Formula; Symmetry; System; Method; Remark; Result
PbTiS2Se2; P3m1; on the lattice of SnTiS2Se2; rVV10; -; DOS within ~0.4 eV of EF 0.506 states/eV per atom
Ba4Ta2WO12; R3m; conduction-band electrons; r2SCAN + SOC; -; "thermoelectric power (TEP) at 900 K with doping of 1e+18 per cubic centimetre -722 μV/K; thermoelectric power (TEP) at 900 K with doping of 1e+19 per cubic centimetre -524 μV/K; thermoelectric power (TEP) at 900 K with doping of 1e+20 per cubic centimetre -329 μV/K; thermoelectric power (TEP) at 900 K with doping of 1e+21 per cubic centimetre -159 μV/K"
Tb2Cu(SO4)2(OH)4; P21/c; -; r²SCAN; -; "vibrational free energy at 50 K 128 meV per atom; vibrational free energy at 100 K 126 meV per atom; vibrational free energy at 200 K 119 meV per atom; vibrational free energy at 298 K 105 meV per atom; vibrational free energy at 600 K 34 meV per atom; vibrational free energy at 1000 K -108 meV per atom"
Ba4Sb2O; I4mm; -; r2SCAN and r2SCAN+rVV10; -; "no 2.843; refractive index for light polarized along the c axis 2.766"
Cmcm CaAg(010) on P4/mmm MnIr(110); -; -; r2SCAN+rVV10; -; "work of separation 2.46 J m-2; shortest interfacial contact distance 2.69 Å; contact potential difference V_CPD -2.03 eV"
glassy Hf–Al–O–N (28.9 at.% Hf, 11.3 at.% Al, 29.9 at.% O and 29.9 at.% N); -; -; r2SCAN+rVV10; "a learned potential made the glass; this method failed its lab check; its conductivities tend to be low"; κAF at 600 K 0.916 W/(m·K)
KSr2Cr2F11; I4/mmm; -; r2SCAN+U; -; Weiss temperature -52 K
YMg4Cu; Cmmm; -; r²SCAN; -; resistivity–mean free path product along the worst axis 32.3 ×10⁻¹⁶ Ω m²
Mg4PoSe3; Pmn21; -; G₀W₀@r2SCAN (with r2SCAN's spin-orbit coupling added); -; "smallest direct bandgap in single-shot GW (G₀W₀) with spin–orbit effects 3.40 eV; theoretical minimum direct gap minus fundamental gap from G0W0 with spin-orbit coupling 0.00 eV"
Ca2HgAsP; Cmc21; -; r²SCAN; -; splitting of the top two valence bands 0.12 eV
La8RhIn2; C2/m; -; r²SCAN; -; density of states at the Fermi level 0.98 per eV per atom
Ra2CmTaO6; Fm-3m; -; r²SCAN; -; "zz component of the O electric-field-gradient tensor in its principal axis system -0.39 ×10²¹ V/m²; (Vxx − Vyy)/Vzz at the O site 0.00; absolute value of the nuclear quadrupole coupling constant of oxygen 0.240 MHz; maximum oxygen nuclear quadrupole resonance (NQR) frequency 0.072 MHz"
NaLi3Np2Se6; C2/m; -; r²SCAN; -; VB1–VB2 splitting in the spin channel of the VBM 0.00 eV
ScPdAgIn; F-43m; -; r²SCAN; metallic, and in good metals electrons carry most of the heat; "B/G ratio 3.30; compressional wave velocity 4.32 km/s; sound velocity vT (shear mode) 2.01 km/s; mean sound velocity vm 2.26 km/s; ΘD 256 K; amorphous limit of the lattice thermal conductivity 0.67 W/(m·K)"
BaPtCuAl5; Imm2; -; r²SCAN; -; "modulus of elasticity in shear 56.3 GPa; modulus of elasticity in tension 136 GPa; Poisson's ratio ν 0.21; density ρ 5.71 g/cc; incompressibility K 77.4 GPa; universal anisotropy index A^U 0.15"
(112)-oriented MgPd5Te surface; P4/mmm; -; the study of adsorption in HSE06 (starting from r2SCAN's structures); -; C adsorption energy (HSE06) 2.809 eV